With r²SCAN with spin–orbit coupling, we obtain for electrons in LiYF4 (space group I41/a) (remark: The electrons are so heavy that they may hop rather than move in bands, which the calculation assumes) a max. power factor/τ (T = 300 K) of 8.0 ×10¹⁰ W/(m K² s), a max. power factor/τ (T = 600 K) of 7.6 ×10¹⁰ W/(m K² s) and a max. power factor/τ (T = 900 K) of 8.0 ×10¹⁰ W/(m K² s).
With HSE06 with spin–orbit coupling, we obtain for electron carriers in BaTiAs₂O₈ (space group C2/m) a max. power factor/τ (T = 300 K) of 7.2 ×10¹⁰ W/(m K² s), a max. power factor/τ (T = 600 K) of 13 ×10¹⁰ W/(m K² s) and a max. power factor/τ (T = 900 K) of 18 ×10¹⁰ W/(m K² s).